Calculated properties

Task: estimate the DFT (PBEsol) result for RuNiCo (Imm2, #44).
Answer: volume of the unit cell 67.31 Å³, number of atoms in the cell 6 and volume per atom 11.22 Å³

Q: What does r2SCAN meta-GGA give for KLiBe2P2 (P-3m1)?
A: The unit cell volume is 102.9 Å³, the number of formula units Z is 1 and the volume per atom is 17.15 Å³.